At the r2SCAN+SOC level, LaTaNbRu<sub>3</sub> in I4/mmm shows a conventional cell volume (Z = 4) of 430.8 Å³.
According to PBEsol, WNb<sub>2</sub>Co in R-3m has a conventional cell volume (hexagonal axes) of 184.9 Å³, a number of atoms in the cell of 12 and a volume per atom of 15.40 Å³.
According to r2SCAN+U, NiPt3O6 in Cmmm has a conventional cell volume (Z = 2) of 223.2 Å³.
According to r2SCAN+SOC, zinc-blende HgSe in F-43m has a conventional cell volume (8 atoms) of 235.8 Å³.
According to r2SCAN+rVV10, Ba<sub>3</sub>SiS<sub>5</sub> in Pnma has a conventional cell volume (Z = 4) of 967.0 Å³ and a volume per atom of 26.86 Å³.
According to r2SCAN+rVV10, Ga<sub>3</sub>S<sub>4</sub> in P1 has a conventional cell volume of 310.2 Å³, a number of formula units Z of 2 and a volume per atom of 22.16 Å³.
At the HSE06 level, CaCuSb in P4/nmm shows a conventional cell volume (6 atoms) of 139.3 Å³ and a volume per atom of 23.22 Å³.
At the r²SCAN level, ScCuAlIn in Pmmm shows a conventional cell volume of 71.20 Å³, a number of formula units Z of 1 and a volume per atom of 17.80 Å³.
According to PBEsol, Rb<sub>6</sub>Na<sub>2</sub>Au<sub>4</sub>BiSb<sub>3</sub> in Cm has a conventional cell volume of 1089 Å³ and a number of formula units Z of 2.
According to r²SCAN, TiMo<sub>2</sub>Ga<sub>9</sub> in Fmmm has a conventional cell volume of 720.7 Å³ and a number of formula units Z of 4.
According to r²SCAN, Mg<sub>2</sub>Zr<sub>2</sub>GaAl in P-6m2 has a conventional cell volume of 116.8 Å³, a number of formula units Z of 1 and a volume per atom of 19.46 Å³.
At the PET-OMat-S (machine-learned potential) level, HfZrPtAu in P4mm shows a conventional cell volume of 77.34 Å³ and a number of formula units Z of 1.
According to r²SCAN, La2IrCu in Amm2 has a conventional cell volume of 195.0 Å³, a number of atoms in the cell of 8 and a volume per atom of 24.37 Å³.
According to r²SCAN, Ti<sub>3</sub>Au<sub>4</sub>Al<sub>2</sub> in P-3m1 has a conventional cell volume (9 atoms) of 149.4 Å³.
According to PET-OMat-S (machine-learned potential), NiCu<sub>7</sub> in C2/m has a conventional cell volume of 186.0 Å³ and a number of formula units Z of 2.
At the r²SCAN level, KCaCdAlS<sub>4</sub> in Pc shows a conventional cell volume (Z = 2) of 400.0 Å³.
At the r²SCAN level, ScHf<sub>6</sub>N<sub>8</sub> in Fm-3m shows a conventional cell volume of 721.8 Å³ and a number of formula units Z of 4.
According to PBE, Zr9Fe2P4 in P4/mbm has a conventional cell volume (30 atoms) of 534.9 Å³.
At the r2SCAN+rVV10 level, Ag<sub>2</sub>CuPuCl<sub>8</sub> in P-1 shows a conventional cell volume of 286.9 Å³, a number of formula units Z of 1 and a volume per atom of 23.91 Å³.
At the r²SCAN level, alpha-sodium disulphide in P-62m shows a conventional cell volume of 267.5 Å³, a number of atoms in the cell of 12 and a volume per atom of 22.29 Å³.
At the PET-OMat-S (machine-learned potential) level, Ba2TaS2Se2 in I4/mmm shows a conventional cell volume of 387.6 Å³, a number of atoms in the cell of 14 and a volume per atom of 27.69 Å³.
At the rev-vdW-DF2 level, rubidium dibromoiodate in R-3m shows a conventional cell volume (hexagonal axes) of 438.4 Å³ and a number of atoms in the cell of 12.
At the r²SCAN level, La<sub>2</sub>Ir<sub>4</sub>GaSi<sub>3</sub> in P-4m2 shows a conventional cell volume (Z = 1) of 178.4 Å³.
At the r2SCAN+rVV10 level, KCo2ScS4 in P-3m1 shows a conventional cell volume (8 atoms) of 162.9 Å³ and a volume per atom of 20.36 Å³.
At the r²SCAN level, Zr2Ir in I4/mcm shows a conventional cell volume of 244.3 Å³ and a number of atoms in the cell of 12.
At the r²SCAN level, HfFeB<sub>4</sub> in Pbam shows a conventional cell volume of 206.9 Å³ and a number of formula units Z of 4.
According to HSE06, chudobaite (Mg<sub>5</sub>(HAsO<sub>4</sub>)<sub>2</sub>(AsO<sub>4</sub>)<sub>2</sub>·10H<sub>2</sub>O) has a conventional cell volume of 529.0 Å³ and a number of formula units Z of 1.
According to PET-OMAD-S (machine-learned potential), ordered InSb<sub>0.75</sub>As<sub>0.25</sub> in P-43m has a conventional cell volume (8 atoms) of 263.3 Å³ and a volume per atom of 32.91 Å³.
At the r2SCAN+rVV10 level, HgGe4Te5 in P3m1 shows a conventional cell volume (10 atoms) of 282.1 Å³.
At the BLYP level, Sn<sub>2</sub>SSe in Cm (remark: doubtful: it relaxed to a cell whose proportions differ from the given one's by over 8%) shows a conventional cell volume of 244.7 Å³ and a number of formula units Z of 2.
At the r²SCAN level, Sc2GeSb in Cmcm shows a conventional cell volume of 356.0 Å³ and a number of formula units Z of 4.
According to rVV10, ordered Al<sub>2</sub>Se<sub>1.5</sub>S<sub>1.5</sub> in Cm has a conventional cell volume of 438.8 Å³ and a number of atoms in the cell of 20.